| crystal | space group | theory | result |
|---|---|---|---|
| W2Ni21B6 | Fm-3m | r²SCAN | bare Drude plasma energy 2.33 eV; lowest plasmon frequency 22.12 eV; plasmonic quality factor −ε1/ε2 at 633 nm 0.14; solar absorptance at zero transmittance 39 %; T_vis of a 10 nm film 21 %; average interband ε₂ between 800 and 2500 nm 48 |
| La3RhPd2Sn3 | P-62m | r²SCAN | bare Drude plasma energy 2.63 eV; smallest eigenvalue of the unscreened plasma frequency tensor 2.25 eV; lowest plasmon frequency 13.07 eV; solar absorptance at zero transmittance 50 %; T_vis of a 10 nm film 24 %; width of the hyperbolic region 0.00 eV |
| La3NiZn | C2/m | r²SCAN | bare Drude plasma energy 2.16 eV; smallest eigenvalue of the unscreened plasma frequency tensor 1.89 eV; lowest plasmon frequency 11.23 eV; plasmonic quality factor −ε1/ε2 at 633 nm 0.25; solar absorptance at zero transmittance 35 %; T_vis of a 10 nm film 18 % |
| Hf2Ir2Au | P4/mbm | r²SCAN | bare Drude plasma energy 4.13 eV; smallest eigenvalue of the unscreened plasma frequency tensor 3.64 eV; lowest plasmon frequency 13.12 eV; solar absorptance at zero transmittance 42 %; T_vis of a 10 nm film 24 %; width of the hyperbolic region 0.00 eV |
| Ba2MgRh4Sn3 | P-4m2 | r²SCAN | bare Drude plasma energy 3.44 eV; smallest eigenvalue of the unscreened plasma frequency tensor 3.18 eV; lowest plasmon frequency 11.53 eV; plasmonic quality factor −ε1/ε2 at 633 nm 0.07; solar absorptance at zero transmittance 42 %; T_vis of a 10 nm film 27 % |
| Ce6Mg23Si | Fm-3m | r²SCAN | bare Drude plasma energy 1.99 eV; lowest plasmon frequency 11.15 eV; plasmonic quality factor −ε1/ε2 at 633 nm 0.41; solar absorptance at zero transmittance 34 %; T_vis of a 10 nm film 25 %; average interband ε₂ between 800 and 2500 nm 55 |
| TaV2Ga | P4/mmm | r²SCAN | bare Drude plasma energy 2.59 eV; smallest eigenvalue of the unscreened plasma frequency tensor 2.22 eV; lowest plasmon frequency 19.44 eV; solar absorptance at zero transmittance 45 %; T_vis of a 10 nm film 16 %; width of the hyperbolic region 0.00 eV |
| TaMoCo4 | F-43m | r²SCAN | bare Drude plasma energy 3.33 eV; lowest plasmon frequency 17.65 eV; plasmonic quality factor −ε1/ε2 at 633 nm 0.00; solar absorptance at zero transmittance 36 %; T_vis of a 10 nm film 16 %; average interband ε₂ between 800 and 2500 nm 67 |
| Ti3GeC | Cmcm | r²SCAN | bare Drude plasma energy 3.80 eV; smallest eigenvalue of the unscreened plasma frequency tensor 2.71 eV; lowest plasmon frequency 19.78 eV; solar absorptance at zero transmittance 49 %; T_vis of a 10 nm film 27 %; width of the hyperbolic region 0.00 eV |
| BaBiAs | P21/m | r2SCAN+rVV10 | bare Drude plasma energy 3.16 eV; smallest eigenvalue of the unscreened plasma frequency tensor 0.84 eV; lowest plasmon frequency 11.41 eV; plasmonic quality factor −ε1/ε2 at 633 nm 0.75; solar absorptance at zero transmittance 48 % |
| Ta2CuZn | P4mm | r²SCAN | bare Drude plasma energy 5.82 eV; smallest eigenvalue of the unscreened plasma frequency tensor 4.85 eV; lowest plasmon frequency 18.82 eV; plasmonic quality factor −ε1/ε2 at 633 nm 0.11; solar absorptance at zero transmittance 38 %; T_vis of a 10 nm film 25 % |
| Au5Sb3 | P4/mmm | r²SCAN | bare Drude plasma energy 6.61 eV; lowest plasmon frequency 9.28 eV; plasmonic quality factor −ε1/ε2 at 633 nm 1.2; solar absorptance at zero transmittance 20 %; T_vis of a 10 nm film 19 %; width of the hyperbolic region 0.00 eV |
| Sr2ZnSnN | P21/m | r2SCAN+rVV10 | bare Drude plasma energy 2.55 eV; smallest eigenvalue of the unscreened plasma frequency tensor 0.79 eV; lowest plasmon frequency 9.43 eV; solar absorptance at zero transmittance 61 %; width of the hyperbolic region 0.35 eV |
| IrPtIn2 | P4/mmm | r²SCAN | bare Drude plasma energy 6.25 eV; smallest eigenvalue of the unscreened plasma frequency tensor 5.52 eV; lowest plasmon frequency 14.64 eV; solar absorptance at zero transmittance 42 %; T_vis of a 10 nm film 31 %; width of the hyperbolic region 0.00 eV |
| Sc4IrPt2 | R-3m | r²SCAN | bare Drude plasma energy 3.67 eV; smallest eigenvalue of the unscreened plasma frequency tensor 3.50 eV; lowest plasmon frequency 12.12 eV; plasmonic quality factor −ε1/ε2 at 633 nm 0.12; solar absorptance at zero transmittance 47 %; T_vis of a 10 nm film 30 % |
| Mg6CrVO8 | P4/mmm | r2SCAN+U | bare Drude plasma energy 1.68 eV; smallest eigenvalue of the unscreened plasma frequency tensor 0.20 eV; lowest plasmon frequency 1.34 eV; above-plasmon transparency window width 2.92 eV; solar absorptance at zero transmittance 83 %; T_vis of a 10 nm film 97 % |
| Cu6Ga | R-3 | r²SCAN | bare Drude plasma energy 8.15 eV; smallest eigenvalue of the unscreened plasma frequency tensor 8.00 eV; lowest plasmon frequency 14.24 eV; plasmonic quality factor −ε1/ε2 at 633 nm 2.2; solar absorptance at zero transmittance 20 %; T_vis of a 10 nm film 43 % |
| PtSnGe | F-43m | r²SCAN | bare Drude plasma energy 5.92 eV; lowest plasmon frequency 16.32 eV; solar absorptance at zero transmittance 39 %; T_vis of a 10 nm film 21 %; average interband ε₂ between 800 and 2500 nm 27 |
| MnAl2 | Cmcm | r²SCAN | bare Drude plasma energy 3.48 eV; smallest eigenvalue of the unscreened plasma frequency tensor 2.16 eV; lowest plasmon frequency 17.45 eV; plasmonic quality factor −ε1/ε2 at 633 nm 0.07; solar absorptance at zero transmittance 40 %; T_vis of a 10 nm film 19 % |
| Ca4AlGe3 | Pmm2 | r²SCAN | bare Drude plasma energy 2.44 eV; smallest eigenvalue of the unscreened plasma frequency tensor 0.84 eV; lowest plasmon frequency 13.20 eV; solar absorptance at zero transmittance 58 %; T_vis of a 10 nm film 33 %; width of the hyperbolic region 0.49 eV |
| Na3Sn4Cl12 | Im-3 | r2SCAN+rVV10 | bare Drude plasma energy 1.75 eV; lowest plasmon frequency 0.87 eV; interband absorption onset energy 2.97 eV; above-plasmon transparency window width 2.10 eV; solar absorptance at zero transmittance 85 %; T_vis of a 10 nm film 96 % |
| Zr6InSb2 | P-62m | r²SCAN | bare Drude plasma energy 2.18 eV; smallest eigenvalue of the unscreened plasma frequency tensor 1.52 eV; lowest plasmon frequency 16.15 eV; plasmonic quality factor −ε1/ε2 at 633 nm 0.27; solar absorptance at zero transmittance 45 %; T_vis of a 10 nm film 32 % |
| Y6Ir2Ga | Immm | r²SCAN | bare Drude plasma energy 1.65 eV; smallest eigenvalue of the unscreened plasma frequency tensor 1.57 eV; lowest plasmon frequency 13.07 eV; plasmonic quality factor −ε1/ε2 at 633 nm 0.05; solar absorptance at zero transmittance 44 %; T_vis of a 10 nm film 24 % |
| Ba2Pt2Au | Immm | r²SCAN | bare Drude plasma energy 3.33 eV; smallest eigenvalue of the unscreened plasma frequency tensor 1.99 eV; lowest plasmon frequency 9.39 eV; solar absorptance at zero transmittance 54 %; T_vis of a 10 nm film 41 %; width of the hyperbolic region 0.00 eV |